Simulation summary

formula & symmetry & functional & principal component of the electric field gradient at the beryllium site [×10²¹ V/m²] & EFG asymmetry parameter η at the Be site & Be quadrupolar coupling magnitude [MHz] & highest nuclear quadrupole resonance frequency of beryllium [MHz] \\
\hline
Y4BeI5 & No. 12 & r²SCAN+rVV10 & 0.33 & 0.28 & 0.424 & 0.215 \\